DFT results

We ran PBEsol on BaPAs in P21/m and found that its mean atomic volume is 26 Å3/atom.

When NaCeNiF6 in P-31c, #163 is calculated with r2SCAN+U, the energy offset of the next same-spin conduction band is 0.00 eV, the hole DOS effective mass is 41 m₀, the effective density of states at the valence band edge at room temperature is 6.7e+21 per cm³ and the energy separation to the next valence band of the same spin is 2.95 eV.

When Li3Y3HfSe8 in R-3m, #166 is calculated with r2SCAN, the n-type DOS effective mass is 0.61 m₀, the conduction band effective density of states Nc at room temperature is 1.2e+19 per cm³, the energy separation between the two lowest conduction bands is 0.11 eV, the valence-band hole effective mass is 0.85 m₀, the hole DOS effective mass is 2.5 m₀ and the effective density of states at the valence band edge at room temperature is 1e+20 per cm³.

We ran r2SCAN+rVV10 on As in P-3m1 and found that its ρ × λ (worst axis) is 96.5 ×10⁻¹⁶ Ω m².